Calculated properties

At the r2SCAN+rVV10 level, La0.53Zr0.4Ge0.07O1.735 glass (remark: a learned potential made the glass) shows an electronic dielectric constant εel of 4.34 and a total static dielectric constant of 23.2. At the DFT (r2SCAN) level, MgIr4Zn2Sn (space group #123) shows a reflectivity (450 nm) of 47 %, a reflectivity (550 nm) of 49 %, a reflectivity (633 nm) of 48 % and a reflectivity (650 nm) of 48 %. At the DFT (r2SCAN) level, YScRuPd (space group F-43m) shows an average atomic basin volume of yttrium from Bader analysis of 14.0 Å³, an average atomic basin volume of scandium from Bader analysis of 11.1 Å³, an average atomic basin volume of ruthenium from Bader analysis of 25.8 Å³ and an average atomic basin volume of palladium from Bader analysis of 23.7 Å³. At the DFT (r2SCAN) level, a CeYbS3(011) slab (space group #63) (S-terminated, with S, S and Ce2Yb2 beneath) shows a local magnetic moment of the topmost Ce atoms of 0.59 μB and a local magnetic moment of the topmost Yb atoms of 0.57 μB. Experimentally, TlMnCl3 (phase not stated) has an ordered moment of 4.7 μB (for Mn, 4.2 K, neutron diffraction). According to optB88-vdW, cubic perovskite TlMnCl3 (space group #221) has a Mn spin magnetic moment ms of 4.22 μB. At the r2SCAN+DMFT at 600 K with a fixed double counting, paramagnetic level, Fe4Pt (space group #139) (double counting: fixed, bands: r2scan, kelvin: 600) shows a DMFT spectral gap in the paramagnetic state of 0.0 eV, a maximum persistent local magnetic moment along one axis in the paramagnetic state (DMFT) of 2.30 μB and a largest instantaneous local magnetic moment along one axis from DMFT of 2.63 μB. At the r2SCAN shifted to the HSE06 gap level, Li3TeS3Br (space group #160) shows an ordinary refractive index at 589 nm of 2.27 and a refractive index along the c axis at 589 nm of 2.07. According to r2SCAN+U+rVV10, Tl6MnBr8 (space group #225) has an E_above_hull of 55 meV/atom, a ρ of 5.73 g/cm^3 and a ΔEf with SOC of -0.899 eV atom⁻¹. At the r2SCAN+rVV10 level, RaAuAmSe3 (space group #63) shows a volume of 27.9 Å^3/atom. At the DFT (r2SCAN) level, Pd2Pt7 (space group #162) shows an incompressibility K of 245 GPa. According to r2SCAN+rVV10, Cs2NpPuSe4 (space group #10) has an effective mass of electrons of 9.10 m₀. At the PET-OMat-S (machine-learned potential) level, CaNi2Si (space group #59) (keeping the BaNi2Si lattice) (remark: without LO-TO splitting) shows a highest phonon wavenumber at q = 0 (without LO–TO splitting) of 360 cm^-1.